DFT results

Compound; Symmetry; Case; Method; Remark; Result
Na3H2At; I4/mmm; (001) plane strained biaxially by +1%; PBEsol; -; "lowest optical phonon at the zone centre (negative if imaginary) 62.00 cm⁻¹; mean electronic relative permittivity 3.834; long-wavelength refractive index (mean over directions) 1.958; birefringence (extraordinary less ordinary index) 0.018"
GeSbSe3; R-3; uniaxial strain ε = -0.5% along [1-100]; PET-OMat-S+D3(BJ) (machine-learned potential); -; lowest optical phonon at the zone centre (negative if imaginary) 35.78 cm⁻¹
Hg2MgSTe2; I-4m2; -; optPBE-vdW; -; lowest optical phonon at the zone centre (negative if imaginary) 17.22 cm⁻¹
2H β-gallium(II) selenide; -; (10-10) plane strained biaxially by -1%; rVV10; -; lowest optical phonon at the zone centre (negative if imaginary) 18.99 cm⁻¹
MnFePd2; I4/mmm; -; SevenNet-l3i5 (machine-learned potential); not the ground state; lowest optical phonon at the zone centre (negative if imaginary) 94.46 cm⁻¹
TiPt5P; P4/mmm; sheared by +2.25% between the [110] and [001] axes; r2SCAN; -; lowest optical phonon at the zone centre (negative if imaginary) 69.44 cm⁻¹
CaCuF6; R-3; (0001) plane strained biaxially by +0.8%; SevenNet-l3i5 (machine-learned potential); -; lowest optical phonon at the zone centre (negative if imaginary) 93.64 cm⁻¹
InB4N4P; R3m; -; r2SCAN; -; lowest optical phonon at the zone centre (negative if imaginary) 47.94 cm⁻¹
Mg2GeSe4; Fd-3m; -; SevenNet-0+D3(BJ) (machine-learned potential); -; lowest optical phonon at the zone centre (negative if imaginary) 61.13 cm⁻¹
Rb2SrCd2O4; C2/m; -; LDA; -; lowest optical phonon at the zone centre (negative if imaginary) 74.86 cm⁻¹
ZnCd2STe2; P3m1; -; LDA; -; lowest optical phonon at the zone centre (negative if imaginary) 25.22 cm⁻¹
HfTiCN; I41md; -; PBEsol; -; "lowest optical phonon at the zone centre (negative if imaginary) 173.8 cm⁻¹; resistivity from phonons at 300 K (in the basal plane) 15.25 μΩ cm; resistivity from phonons at 300 K (along c) 23.14 μΩ cm; electron-phonon coupling constant λ 0.442; electrons' mean free path at 300 K 6.693 nm"
BeCdSn2As4; I-4; -; PBEsol; -; lowest optical phonon at the zone centre (negative if imaginary) 57.28 cm⁻¹
VO; P4/nmm; +1.5% shear strain between [100] and [001]; PBEsol; -; lowest optical phonon at the zone centre (negative if imaginary) 176.1 cm⁻¹
Sc7GaN8; Cmmm; -; r2SCAN; -; "lowest optical phonon at the zone centre (negative if imaginary) 110.8 cm⁻¹; mean lattice thermal conductivity at 300 K 7.297 W/(m K); mean lattice thermal conductivity at 300 K with a single isotope of each element 7.302 W/(m K)"
MgHf2C; R3m; -; PET-MAD-S 1.6 (machine-learned potential); -; lowest optical phonon at the zone centre (negative if imaginary) 105.5 cm⁻¹
MgZnInAl2; I4mm; -; PBEsol; -; lowest optical phonon at the zone centre (negative if imaginary) 69.76 cm⁻¹
MgInGa4O8; F-43m; -; MACE-MPA-0 (machine-learned potential); -; lowest optical phonon at the zone centre (negative if imaginary) 113.8 cm⁻¹
Si5C3Ge2; I-4m2; (001) plane strained biaxially by +1.6%; PBEsol; -; lowest optical phonon at the zone centre (negative if imaginary) 73.11 cm⁻¹
CdZn4Se4Te; Imm2; -; PET-MAD-S 1.6 (machine-learned potential); -; "lowest optical phonon at the zone centre (negative if imaginary) 35.28 cm⁻¹; mean lattice thermal conductivity at 300 K 6.645 W/(m K); mean lattice thermal conductivity at 300 K with a single isotope of each element 6.865 W/(m K)"
In5P4Sb; I-4m2; -3% biaxial strain in (001), no Poisson relaxation; GFN1-xTB (tight binding); -; lowest optical phonon at the zone centre (negative if imaginary) -41.92 cm⁻¹
Y2Sc2Se3S; Pm; -; r2SCAN; -; lowest optical phonon at the zone centre (negative if imaginary) 99.82 cm⁻¹
CuNbO3; C2/m; +3% biaxial strain in (100), no Poisson relaxation; r2SCAN; -; lowest optical phonon at the zone centre (negative if imaginary) 46.29 cm⁻¹
AgAuN4Te2; P-1; uniaxial strain ε = +0.75% along [010]; HSE06+D3; -; lowest optical phonon at the zone centre (negative if imaginary) 20.09 cm⁻¹
NaAgLiSb; P63mc; (0001) plane strained biaxially by +0.5%; r2SCAN; -; lowest optical phonon at the zone centre (negative if imaginary) 30.22 cm⁻¹
CsLaIn2I6; R3; (0001) plane strained biaxially by +0.8%; PBEsol; -; "lowest optical phonon at the zone centre (negative if imaginary) 20.90 cm⁻¹; mean electronic relative permittivity 4.665; long-wavelength refractive index (mean over directions) 2.160"
KAuSe2; P4/mbm; (100) plane strained biaxially by -1%; PBEsol; -; lowest optical phonon at the zone centre (negative if imaginary) 21.02 cm⁻¹
InGeTe2; R-3m; uniaxial strain ε = +0.5% along [1-100]; LDA; -; lowest optical phonon at the zone centre (negative if imaginary) 59.39 cm⁻¹
Ta5Fe; Cmmm; -; PBEsol; -; lowest optical phonon at the zone centre (negative if imaginary) 112.8 cm⁻¹
MgPb2S2Se; Immm; -; PBEsol; -; lowest optical phonon at the zone centre (negative if imaginary) 55.31 cm⁻¹
HfPtS4; P-3m1; -2% biaxial strain in the (0001) plane; r2SCAN+D3(BJ); -; lowest optical phonon at the zone centre (negative if imaginary) 26.82 cm⁻¹
Cu2HgSiSe4; I-42m; (001) plane strained biaxially by -4.5%; PBEsol; -; lowest optical phonon at the zone centre (negative if imaginary) 33.70 cm⁻¹